1. HgMnTc<sub>2</sub>O<sub>8</sub> [#164]: r²SCAN+U+rVV10 shifted to the HSE06 gap RI (long-wavelength limit) 2.29, optical dielectric constant 5.23, refractive index at a wavelength of 589 nm 3.15, long-wavelength Δn 0.106, Δn at 589 nm 0.228, absorption threshold for vertical transitions at α = 1 μm⁻¹ 2.01 eV
2. SrZnAsI [#166]: r²SCAN+rVV10 shifted to the HSE06 gap RI (long-wavelength limit) 2.60, optical dielectric constant 6.78, refractive index at a wavelength of 589 nm 2.97, long-wavelength Δn 0.162, Δn at 589 nm 0.407, absorption threshold for vertical transitions at α = 1 μm⁻¹ 1.97 eV
3. Li<sub>3</sub>CeBr<sub>6</sub> [#5]: r²SCAN+U shifted to the HSE06 gap RI (long-wavelength limit) 1.71, optical dielectric constant 2.92, refractive index at a wavelength of 589 nm 1.73, long-wavelength Δn 0.024, Δn at 589 nm 0.025, Abbe coefficient 50
4. Rb3Sr2PtO6 [C2/m]: r²SCAN shifted to the HSE06 gap RI (long-wavelength limit) 2.38, optical dielectric constant 5.68, refractive index at a wavelength of 589 nm 1.61, long-wavelength Δn 0.652, Δn at 589 nm 0.981, absorption threshold for vertical transitions at α = 1 μm⁻¹ 1.27 eV
5. RbK2Cu3P2 [R-3m]: r²SCAN shifted to the HSE06 gap RI (long-wavelength limit) 2.58, optical dielectric constant 6.63, refractive index at a wavelength of 589 nm 3.22, long-wavelength Δn 0.218, Δn at 589 nm 0.745, absorption threshold for vertical transitions at α = 1 μm⁻¹ 2.10 eV
6. Y<sub>2</sub>CuS<sub>4</sub> [#14]: r²SCAN shifted to the HSE06 gap RI (long-wavelength limit) 2.72, optical dielectric constant 7.42, refractive index at a wavelength of 589 nm 2.96, long-wavelength Δn 0.096, Δn at 589 nm 0.111, Abbe coefficient 7.8
7. C<sub>2</sub>H<sub>16</sub>N<sub>2</sub>Na<sub>4</sub>O<sub>16</sub>P<sub>4</sub>Zn [#2]: r²SCAN+rVV10 shifted to the HSE06 gap RI (long-wavelength limit) 1.59, optical dielectric constant 2.53, refractive index at a wavelength of 589 nm 1.60, long-wavelength Δn 0.018, Δn at 589 nm 0.019, Abbe coefficient 72
8. K<sub>2</sub>CuP<sub>2</sub>O<sub>7</sub> [#113]: r²SCAN shifted to the HSE06 gap RI (long-wavelength limit) 1.57, optical dielectric constant 2.47, refractive index at a wavelength of 589 nm 1.59, long-wavelength Δn 0.061, Δn at 589 nm 0.081, Abbe coefficient 30
9. Fe10O11 [P-1]: r²SCAN+U shifted to the HSE06 gap RI (long-wavelength limit) 2.29, optical dielectric constant 5.22, refractive index at a wavelength of 589 nm 2.73, long-wavelength Δn 0.118, Δn at 589 nm 0.682, absorption threshold for vertical transitions at α = 1 μm⁻¹ 1.70 eV
10. Ni(IO<sub>3</sub>)<sub>2</sub>·4H<sub>2</sub>O [#14]: r²SCAN+rVV10 shifted to the HSE06 gap RI (long-wavelength limit) 1.77, optical dielectric constant 3.12, refractive index at a wavelength of 589 nm 1.79, long-wavelength Δn 0.088, Δn at 589 nm 0.094, Abbe coefficient 41
11. Na<sub>4</sub>Tl<sub>3</sub>AgO<sub>8</sub> [#12]: r²SCAN shifted to the HSE06 gap RI (long-wavelength limit) 2.24, optical dielectric constant 5.00, refractive index at a wavelength of 589 nm 2.54, long-wavelength Δn 0.387, Δn at 589 nm 0.439, absorption threshold for vertical transitions at α = 1 μm⁻¹ 2.17 eV
12. Ra<sub>2</sub>CaWO<sub>6</sub> [#225]: r²SCAN shifted to the HSE06 gap RI (long-wavelength limit) 2.06, optical dielectric constant 4.25, refractive index at a wavelength of 589 nm 2.11, Abbe coefficient 29, absorption threshold for vertical transitions at α = 1 μm⁻¹ 4.70 eV, computed absorption onset relative to the band gap 0.43 eV
13. Na<sub>2</sub>PbPuF<sub>8</sub> [#47]: r²SCAN shifted to the HSE06 gap RI (long-wavelength limit) 1.62, optical dielectric constant 2.64, refractive index at a wavelength of 589 nm 1.67, long-wavelength Δn 0.047, Δn at 589 nm 0.091, absorption threshold for vertical transitions at α = 1 μm⁻¹ 2.52 eV
14. MgHgSnS<sub>4</sub> [#74]: r²SCAN shifted to the HSE06 gap RI (long-wavelength limit) 2.65, optical dielectric constant 7.01, refractive index at a wavelength of 589 nm 2.83, long-wavelength Δn 0.103, Δn at 589 nm 0.166, absorption threshold for vertical transitions at α = 1 μm⁻¹ 1.51 eV
15. NaTl<sub>2</sub>PS<sub>4</sub> [#121]: r²SCAN+rVV10 shifted to the HSE06 gap RI (long-wavelength limit) 2.52, optical dielectric constant 6.33, refractive index at a wavelength of 589 nm 2.77, long-wavelength Δn 0.061, Δn at 589 nm 0.087, absorption threshold for vertical transitions at α = 1 μm⁻¹ 2.36 eV
16. Rb<sub>2</sub>K<sub>2</sub>ZnBi<sub>2</sub> [#166]: r²SCAN shifted to the HSE06 gap+SOC RI (long-wavelength limit) 2.55, optical dielectric constant 6.52, refractive index at a wavelength of 589 nm 3.05, long-wavelength Δn 0.676, Δn at 589 nm 0.911, absorption threshold for vertical transitions at α = 1 μm⁻¹ 1.27 eV
17. CsTi2Cl7 [P2/c]: r²SCAN+U+rVV10 shifted to the HSE06 gap RI (long-wavelength limit) 1.87, optical dielectric constant 3.49, refractive index at a wavelength of 589 nm 1.92, long-wavelength Δn 0.097, Δn at 589 nm 0.115, Abbe coefficient 21
18. KBaRhO<sub>3</sub> [#12]: r²SCAN shifted to the HSE06 gap RI (long-wavelength limit) 2.16, optical dielectric constant 4.66, refractive index at a wavelength of 589 nm 2.33, long-wavelength Δn 0.391, Δn at 589 nm 0.535, absorption threshold for vertical transitions at α = 1 μm⁻¹ 2.31 eV
19. CsIn2Sn2Cl7 [Imm2]: r²SCAN+rVV10 shifted to the HSE06 gap RI (long-wavelength limit) 2.18, optical dielectric constant 4.74, refractive index at a wavelength of 589 nm 2.45, long-wavelength Δn 0.041, Δn at 589 nm 0.057, absorption threshold for vertical transitions at α = 1 μm⁻¹ 2.26 eV
20. delta-zinc dicyanoaurate: r²SCAN shifted to the HSE06 gap RI (long-wavelength limit) 1.89, optical dielectric constant 3.56, refractive index at a wavelength of 589 nm 1.96, long-wavelength Δn 0.159, Δn at 589 nm 0.144, Abbe coefficient 16
21. CsNpSn<sub>2</sub>Br<sub>8</sub> [#2]: r²SCAN+rVV10 shifted to the HSE06 gap RI (long-wavelength limit) 1.98, optical dielectric constant 3.90, refractive index at a wavelength of 589 nm 2.05, long-wavelength Δn 0.114, Δn at 589 nm 0.142, Abbe coefficient 16
22. Rb2Pt3USe6 [No. 69]: r²SCAN+rVV10 shifted to the HSE06 gap RI (long-wavelength limit) 2.62, optical dielectric constant 6.84, refractive index at a wavelength of 589 nm 2.79, long-wavelength Δn 0.220, Δn at 589 nm 0.210, absorption threshold for vertical transitions at α = 1 μm⁻¹ 1.85 eV
23. NaCdInBr<sub>6</sub> [#149]: r²SCAN+rVV10 shifted to the HSE06 gap RI (long-wavelength limit) 1.92, optical dielectric constant 3.69, refractive index at a wavelength of 589 nm 1.98, long-wavelength Δn 0.017, Δn at 589 nm 0.018, Abbe coefficient 23
24. BaCu(PO<sub>4</sub>)Cl [#19]: r²SCAN shifted to the HSE06 gap RI (long-wavelength limit) 1.74, optical dielectric constant 3.04, refractive index at a wavelength of 589 nm 1.77, long-wavelength Δn 0.044, Δn at 589 nm 0.051, Abbe coefficient 34